First-principles data

C₄H₇N₅O [P1̄, no. 2] was studied in r²SCAN+rVV10, where its hull distance equals 131 meV atom⁻¹, its cohesive energy of the solid equals 4.60 eV atom⁻¹ and its calculated density equals 1.65 g/cm^3. Within r²SCAN+U, SrNi(SeO₄)₂ [R3̄, no. 148] is found to have a hull distance of 48 meV atom⁻¹ and a calculated density of 4.72 g/cm^3. Gd2NF3 [C2/m] was studied in DFT (r2SCAN), where its hull distance equals 0.0 meV atom⁻¹, its cohesive energy of the solid equals 6.12 eV atom⁻¹ and its calculated density equals 7.39 g/cm^3. Within r²SCAN+rVV10, Tl₂PuBrCl₄ [R3̄m, no. 166] is found to have a hull distance of 59 meV atom⁻¹, a cohesive energy of the solid of 3.66 eV atom⁻¹ and a calculated density of 5.94 g/cm^3. Dy₃CuSnSe₇ [P6₃, no. 173] was studied in DFT (r2SCAN) (remark: 4f levels left out), where its hull distance equals 30 meV atom⁻¹, its calculated density equals 6.97 g/cm^3 and its heat of formation with spin-orbit effects included equals -1.481 eV atom⁻¹. Experiment gives it a density of 7.1505 g/cm³ (hexagonal, calculated from lattice parameters). BNH₂F₂ [Cmc2₁, no. 36] was studied in r²SCAN+rVV10, where its hull distance equals 17 meV atom⁻¹, its cohesive energy of the solid equals 4.73 eV atom⁻¹ and its calculated density equals 2.37 g/cm^3. Lu3TaO7 [C2221] was studied in DFT (r2SCAN), where its hull distance equals 14 meV atom⁻¹, its cohesive energy of the solid equals 7.37 eV atom⁻¹, its calculated density equals 9.68 g/cm^3 and its heat of formation with spin-orbit effects included equals -3.658 eV atom⁻¹. Within r²SCAN+rVV10, KNaMg2Cl6 [C2/c] is found to have a hull distance of 94 meV atom⁻¹, a cohesive energy of the solid of 3.51 eV atom⁻¹ and a calculated density of 1.93 g/cm^3.